Simulation summary

TM gives ordered Mo$_{0.5}$W$_{0.5}$S$_{3}$ (space group P4cc, tetragonal) (remark: doubtful: it includes the strain energy of another functional's geometry) an energy relative to the composition-weighted average of WS$_{3}$ and MoS$_{3}$ in their P4/ncc forms of -0.451 meV/atom.